Computed values

Compound; Symmetry; Theory; Result
NiMnSe2; P4/mmm; r2SCAN+rVV10; "Vzz(Ni) 0.68 ×10²¹ V/m²; ηQ(Ni) 0.97; magnitude of CQ(Ni) 2.65 MHz; max. NQR freq. (Ni) 1.52 MHz; Vzz(Mn) -0.22 ×10²¹ V/m²; ηQ(Mn) 0.08"
La5Ni2Sn; I4/mcm; r2SCAN; "Vzz(Ni) -4.04 ×10²¹ V/m²; ηQ(Ni) 0.15; magnitude of CQ(Ni) 15.8 MHz; max. NQR freq. (Ni) 7.94 MHz; Vzz(Sn) -4.21 ×10²¹ V/m²; ηQ(Sn) 0.00"
Sr12Zn6In; Im-3; r2SCAN; "Vzz(Sr) 2.93 ×10²¹ V/m²; ηQ(Sr) 0.31; magnitude of CQ(Sr) 21.6 MHz; max. NQR freq. (Sr) 3.57 MHz; Vzz(Zn) 3.58 ×10²¹ V/m²; ηQ(Zn) 0.70"
rhombohedral LaOF; -; r2SCAN; "Vzz(La) 1.27 ×10²¹ V/m²; ηQ(La) 0.00; magnitude of CQ(La) 6.35 MHz; max. NQR freq. (La) 1.36 MHz; Vzz(O) -0.34 ×10²¹ V/m²; ηQ(O) 0.00"
BaLa3S4; P63/mmc; r2SCAN+rVV10; "Vzz(Ba) -9.18 ×10²¹ V/m²; ηQ(Ba) 0.00; magnitude of CQ(Ba) 52.4 MHz; max. NQR freq. (Ba) 26.2 MHz"
Sr3Mg2Al4; C2/m; r2SCAN; "Vzz(Mg) 0.94 ×10²¹ V/m²; ηQ(Mg) 0.96; magnitude of CQ(Mg) 4.53 MHz; max. NQR freq. (Mg) 1.21 MHz"
MgHf2MnIr2Al2; P-4m2; r2SCAN; "Vzz(Mg) -0.05 ×10²¹ V/m²; ηQ(Mg) 0.00; magnitude of CQ(Mg) 0.255 MHz; max. NQR freq. (Mg) 0.077 MHz; Vzz(Hf) 4.20 ×10²¹ V/m²"
K4GeO4; P21/c; r2SCAN; "Vzz(Ge) 1.65 ×10²¹ V/m²; ηQ(Ge) 0.45; magnitude of CQ(Ge) 7.84 MHz; max. NQR freq. (Ge) 1.28 MHz"
C26H26Br2CuN6O2S2; P-1; r2SCAN+rVV10; "Vzz(Cu) -12.9 ×10²¹ V/m²; ηQ(Cu) 0.24; magnitude of CQ(Cu) 68.6 MHz; max. NQR freq. (Cu) 34.6 MHz; Vzz(O) 11.3 ×10²¹ V/m²; ηQ(O) 0.83"
Rb2BeTe2; Ibam; r2SCAN+rVV10; "Vzz(Rb) -2.35 ×10²¹ V/m²; ηQ(Rb) 0.80; magnitude of CQ(Rb) 7.57 MHz; max. NQR freq. (Rb) 4.17 MHz; Vzz(Be) 0.039 ×10²¹ V/m²; ηQ(Be) 0.44"
GdIrSi3; I4mm; r2SCAN; "Vzz(Gd) 4.20 ×10²¹ V/m²; ηQ(Gd) 0.00; magnitude of CQ(Gd) 129 MHz; max. NQR freq. (Gd) 64.5 MHz"
KPO3NH3; P21/c; r2SCAN; "Vzz(K) -0.83 ×10²¹ V/m²; ηQ(K) 1; magnitude of CQ(K) 1.21 MHz; max. NQR freq. (K) 0.700 MHz; Vzz(P) 7.49 ×10²¹ V/m²; ηQ(P) 0.02"